Calculated properties

WO3 (space group P63cm)
functional: r2SCAN+rVV10
total magnetic moment per formula unit: 0.00 μB

Sc3SiN2 (space group P63/mmc)
functional: DFT (r2SCAN)
net moment: 0.00 μB/formula unit

Fe1 Ru3 Zn12 (space group No. 38)
functional: DFT (r2SCAN)
remark: another spin order may be lower
magnetic moment: 3.87 μB per formula unit

Fe2CrCSn (space group P4/mmm)
functional: rVV10
remark: another spin order may be lower
net magnetic moment: 3.78 μB/formula unit

Li4 Mo3 O8 (space group No. 160)
functional: DFT (r2SCAN)
magnetic moment: 0.00 μB per formula unit

HfZrC2 (space group I41/amd)
functional: DFT (r2SCAN)
M_tot: 0.00 μB per formula unit

K2MgGeO4 (space group I-4)
functional: r2SCAN+U
magnetic moment: 0.00 μB per formula unit

AlHSiO4 (space group P2/m)
functional: DFT (r2SCAN)
magnetic moment: 0.00 μB per formula unit

double perovskite Sr2CoTeO6
functional: hybrid DFT (HSE06)
total magnetic moment: 0.00 μB per formula unit

C14 ScMn2 (space group P63/mmc)
functional: DFT (LDA)
net moment per formula unit: 0.00 μB

Ag2 Bi2 La1 (space group No. 63)
functional: r2SCAN+rVV10
magnetic moment: 0.00 μB/formula unit

Cu2 Fe1 Ge1 S4 (space group No. 42)
functional: mBJ
net magnetisation per formula unit: 0.00 μB

AuBe5-type UPt5
functional: r2SCAN-L
magnetic moment: 0.71 μB/formula unit

Br3 Cl9 Cs4 Sb2 (space group No. 35)
functional: HSEsol
total spin moment: 0.00 μB/formula unit

Co6 Mo1 Nb1 (space group No. 123)
functional: OFR2
remark: another spin order may be lower
net moment per formula unit: 4.09 μB

Mg3SiTe (space group P4/nmm)
functional: r2SCAN+rVV10
net moment: 0.00 μB/formula unit

Al2 Ba1 Ge1 (space group No. 62)
functional: DFT (r2SCAN)
magnetic moment: 0.00 μB/formula unit

Ba1 In6 (space group No. 139)
functional: DFT (r2SCAN)
net magnetic moment: 0.00 μB/formula unit

Cs2TaI2Cl4 (space group I4/mmm)
functional: r2SCAN+rVV10
net magnetic moment: 1.00 μB per formula unit

O13 Si4 V2 (space group No. 1)
functional: DFT (r2SCAN)
magnetic moment per formula unit: 0.00 μB

Ag1 Bi8 Cu7 O8 S6 Se2 (space group No. 5)
functional: r2SCAN+rVV10
net magnetisation per formula unit: 0.00 μB

Ti2Mo2C3 (space group R-3m)
functional: DFT (r2SCAN)
magnetic moment: 0.00 μB per formula unit

Nb3Re (space group Immm)
functional: DFT (r2SCAN)
total magnetic moment: 0.00 μB per formula unit

Fe2 Ru4 Y3 (space group No. 2)
functional: DFT (r2SCAN)
total spin moment: 6.01 μB per formula unit